With r2SCAN meta-GGA, we obtain for LaPdZn6 (P4/mmm) an E_above_hull of 102 meV/atom, a cohesion energy of 2.43 eV atom⁻¹, a DOS at EF of 0.50 per eV per atom, a bare electronic specific heat coefficient γ of 9.44 mJ/(mol K²) and a density ρ of 7.19 g/cm³.

With r2SCAN+rVV10, we obtain for LaThSe2 (R-3m) an E_above_hull of 14 meV/atom, a cohesion energy of 5.99 eV atom⁻¹, a DOS at EF of 0.66 per eV per atom, a bare electronic specific heat coefficient γ of 6.24 mJ/(mol K²), a density ρ of 8.15 g/cm³ and a formation enthalpy with spin-orbit coupling of -1.989 eV atom⁻¹.

Calculations on Au2NiSr6 (#148) with r2SCAN meta-GGA yield an E_above_hull of 87 meV/atom, a cohesion energy of 2.80 eV atom⁻¹, a DOS at EF of 0.59 per eV per atom, a bare electronic specific heat coefficient γ of 12.51 mJ/(mol K²), a density ρ of 4.48 g/cm³ and a formation enthalpy with spin-orbit coupling of -0.320 eV atom⁻¹.

With r2SCAN meta-GGA, we obtain for ScMgAl (P63/mmc) an E_above_hull of 34 meV/atom, a cohesion energy of 3.40 eV atom⁻¹, a DOS at EF of 0.28 per eV per atom, a bare electronic specific heat coefficient γ of 1.98 mJ/(mol K²) and a density ρ of 2.66 g/cm³.

Calculations on IrSn2SrZn (#129) with r2SCAN meta-GGA yield an E_above_hull of 33 meV/atom, a cohesion energy of 3.88 eV atom⁻¹, a DOS at EF of 0.42 per eV per atom, a bare electronic specific heat coefficient γ of 4.90 mJ/(mol K²), a density ρ of 8.28 g/cm³ and a formation enthalpy with spin-orbit coupling of -0.485 eV atom⁻¹.

With r2SCAN meta-GGA, we obtain for NiP (#61) an E_above_hull of 17 meV/atom, a cohesion energy of 4.49 eV atom⁻¹, a DOS at EF of 0.29 per eV per atom, a bare electronic specific heat coefficient γ of 1.38 mJ/(mol K²) and a density ρ of 5.96 g/cm³.

Calculations on AgPt2Sr2 (#71) with r2SCAN meta-GGA yield an E_above_hull of 0.0 meV/atom, a cohesion energy of 4.31 eV atom⁻¹, a DOS at EF of 0.31 per eV per atom, a bare electronic specific heat coefficient γ of 3.65 mJ/(mol K²), a density ρ of 9.31 g/cm³ and a formation enthalpy with spin-orbit coupling of -0.713 eV atom⁻¹.

With r2SCAN meta-GGA, we obtain for Al2Au2Eu (#129) an E_above_hull of 0.0 meV/atom, a cohesion energy of 3.98 eV atom⁻¹, a DOS at EF of 0.64 per eV per atom, a bare electronic specific heat coefficient γ of 7.60 mJ/(mol K²), a density ρ of 9.69 g/cm³ and a formation enthalpy with spin-orbit coupling of -0.769 eV atom⁻¹.

With r2SCAN meta-GGA, we obtain for Fe3Ir2Ni (#65) an E_above_hull of 48 meV/atom, a cohesion energy of 5.61 eV atom⁻¹, a DOS at EF of 0.50 per eV per atom, a bare electronic specific heat coefficient γ of 7.14 mJ/(mol K²), a density ρ of 13.35 g/cm³ and a formation enthalpy with spin-orbit coupling of -0.125 eV atom⁻¹.

With r2SCAN meta-GGA, we obtain for Au3Ga4SiSr2 (#115) an E_above_hull of 38 meV/atom, a cohesion energy of 3.54 eV atom⁻¹, a DOS at EF of 0.40 per eV per atom, a bare electronic specific heat coefficient γ of 9.4 mJ/(mol K²), a density ρ of 8.49 g/cm³ and a formation enthalpy with spin-orbit coupling of -0.573 eV atom⁻¹.

Calculations on B4NiYb (#55) with r2SCAN meta-GGA yield an E_above_hull of 30 meV/atom, a cohesion energy of 5.76 eV atom⁻¹, a DOS at EF of 0.34 per eV per atom, a bare electronic specific heat coefficient γ of 4.74 mJ/(mol K²), a density ρ of 8.18 g/cm³ and a formation enthalpy with spin-orbit coupling of -0.541 eV atom⁻¹.

With r2SCAN meta-GGA, we obtain for Sc3RhGaAl2Sn2 (Amm2) an E_above_hull of 51 meV/atom, a cohesion energy of 4.52 eV atom⁻¹, a DOS at EF of 0.30 per eV per atom, a bare electronic specific heat coefficient γ of 6.30 mJ/(mol K²), a density ρ of 5.70 g/cm³ and a formation enthalpy with spin-orbit coupling of -0.740 eV atom⁻¹.

With r2SCAN meta-GGA, we obtain for In3Sc2Zr (#123) an E_above_hull of 1 meV/atom, a cohesion energy of 4.01 eV atom⁻¹, a DOS at EF of 0.58 per eV per atom, a bare electronic specific heat coefficient γ of 8.28 mJ/(mol K²) and a density ρ of 6.58 g/cm³.

With r2SCAN meta-GGA, we obtain for Cu9Si2Y (#141) an E_above_hull of 41 meV/atom, a cohesion energy of 4.27 eV atom⁻¹, a DOS at EF of 0.51 per eV per atom, a bare electronic specific heat coefficient γ of 14.4 mJ/(mol K²) and a density ρ of 7.58 g/cm³.

With r2SCAN meta-GGA, we obtain for Hf3Ti (#44) an E_above_hull of 42 meV/atom, a cohesion energy of 5.91 eV atom⁻¹, a DOS at EF of 0.72 per eV per atom, a bare electronic specific heat coefficient γ of 6.80 mJ/(mol K²), a density ρ of 11.45 g/cm³ and a formation enthalpy with spin-orbit coupling of 0.032 eV atom⁻¹.

With r2SCAN meta-GGA, we obtain for AuPdPtV (#99) an E_above_hull of 73 meV/atom, a cohesion energy of 4.79 eV atom⁻¹, a DOS at EF of 0.80 per eV per atom, a bare electronic specific heat coefficient γ of 7.56 mJ/(mol K²), a density ρ of 14.84 g/cm³ and a formation enthalpy with spin-orbit coupling of -0.316 eV atom⁻¹.

With r2SCAN meta-GGA, we obtain for Ag2GaGeSr (#44) an E_above_hull of 49 meV/atom, a cohesion energy of 3.19 eV atom⁻¹, a DOS at EF of 0.37 per eV per atom, a bare electronic specific heat coefficient γ of 4.40 mJ/(mol K²) and a density ρ of 6.79 g/cm³.

Calculations on Ce2CuNi3Si4 (#115) with r2SCAN meta-GGA yield an E_above_hull of 3 meV/atom, a cohesion energy of 5.22 eV atom⁻¹, a DOS at EF of 0.60 per eV per atom, a bare electronic specific heat coefficient γ of 14.1 mJ/(mol K²) and a density ρ of 6.80 g/cm³.

With r2SCAN meta-GGA, we obtain for BNb2Sn (#194) an E_above_hull of 29 meV/atom, a cohesion energy of 6.06 eV atom⁻¹, a DOS at EF of 0.50 per eV per atom, a bare electronic specific heat coefficient γ of 4.76 mJ/(mol K²), a density ρ of 7.97 g/cm³ and a formation enthalpy with spin-orbit coupling of -0.482 eV atom⁻¹.

With r2SCAN+rVV10, we obtain for GaLa5Se4 (#87) an E_above_hull of 6 meV/atom, a cohesion energy of 5.47 eV atom⁻¹, a DOS at EF of 0.40 per eV per atom, a bare electronic specific heat coefficient γ of 9.4 mJ/(mol K²) and a density ρ of 6.23 g/cm³.

Calculations on AsFeGeO (#26) with r2SCAN meta-GGA yield an E_above_hull of 398 meV/atom, a cohesion energy of 3.92 eV atom⁻¹, a DOS at EF of 0.27 per eV per atom, a bare electronic specific heat coefficient γ of 2.56 mJ/(mol K²) and a density ρ of 5.39 g/cm³.

With r2SCAN meta-GGA, we obtain for La6PtSn2 (#189) an E_above_hull of 32 meV/atom, a cohesion energy of 4.76 eV atom⁻¹, a DOS at EF of 0.90 per eV per atom, a bare electronic specific heat coefficient γ of 19.17 mJ/(mol K²), a density ρ of 7.24 g/cm³ and a formation enthalpy with spin-orbit coupling of -0.779 eV atom⁻¹.

With r2SCAN meta-GGA, we obtain for BiC2Nb4Sn (#187) an E_above_hull of 83 meV/atom, a cohesion energy of 6.19 eV atom⁻¹, a DOS at EF of 0.47 per eV per atom, a bare electronic specific heat coefficient γ of 8.80 mJ/(mol K²), a density ρ of 9.18 g/cm³ and a formation enthalpy with spin-orbit coupling of -0.373 eV atom⁻¹.

Calculations on BaMg3Ni (#221) with r2SCAN meta-GGA yield an E_above_hull of 64 meV/atom, a cohesion energy of 2.42 eV atom⁻¹, a DOS at EF of 0.56 per eV per atom, a bare electronic specific heat coefficient γ of 6.55 mJ/(mol K²) and a density ρ of 3.45 g/cm³.

Calculations on HfTiMnCo (P4mm) with r2SCAN meta-GGA yield an E_above_hull of 61 meV/atom, a cohesion energy of 4.97 eV atom⁻¹, a DOS at EF of 0.28 per eV per atom, a bare electronic specific heat coefficient γ of 2.68 mJ/(mol K²), a density ρ of 9.86 g/cm³ and a formation enthalpy with spin-orbit coupling of -0.230 eV atom⁻¹.

With r2SCAN meta-GGA, we obtain for Fe3IrTi2 (#194) an E_above_hull of 94 meV/atom, a cohesion energy of 5.43 eV atom⁻¹, a DOS at EF of 0.91 per eV per atom, a bare electronic specific heat coefficient γ of 12.90 mJ/(mol K²), a density ρ of 9.08 g/cm³ and a formation enthalpy with spin-orbit coupling of -0.357 eV atom⁻¹.

With r2SCAN meta-GGA, we obtain for Ca2Ni7 (#166) an E_above_hull of 0.0 meV/atom, a cohesion energy of 4.19 eV atom⁻¹, a DOS at EF of 0.72 per eV per atom, a bare electronic specific heat coefficient γ of 15.21 mJ/(mol K²) and a density ρ of 6.51 g/cm³.

With r2SCAN meta-GGA, we obtain for AlGeV (#129) an E_above_hull of 22 meV/atom, a cohesion energy of 4.32 eV atom⁻¹, a DOS at EF of 0.52 per eV per atom, a bare electronic specific heat coefficient γ of 3.69 mJ/(mol K²) and a density ρ of 5.43 g/cm³.

With r2SCAN meta-GGA, we obtain for CoRu6V5 (#65) an E_above_hull of 29 meV/atom, a cohesion energy of 5.75 eV atom⁻¹, a DOS at EF of 0.75 per eV per atom, a bare electronic specific heat coefficient γ of 21.1 mJ/(mol K²) and a density ρ of 9.59 g/cm³.

Calculations on Ge2Pd8Ti (#12) with r2SCAN meta-GGA yield an E_above_hull of 52 meV/atom, a cohesion energy of 4.60 eV atom⁻¹, a DOS at EF of 0.34 per eV per atom, a bare electronic specific heat coefficient γ of 8.9 mJ/(mol K²) and a density ρ of 10.48 g/cm³.

With r2SCAN+U, we obtain for Ca4FeMn7O24Sr4 (#8) an E_above_hull of 43 meV/atom, a DOS at EF of 0.05 per eV per atom, a bare electronic specific heat coefficient γ of 4.4 mJ/(mol K²) and a density ρ of 5.16 g/cm³.

Calculations on CLa8N3O4 (#166) with r2SCAN meta-GGA yield an E_above_hull of 6 meV/atom, a cohesion energy of 6.25 eV atom⁻¹, a DOS at EF of 0.28 per eV per atom, a bare electronic specific heat coefficient γ of 10.4 mJ/(mol K²) and a density ρ of 7.04 g/cm³.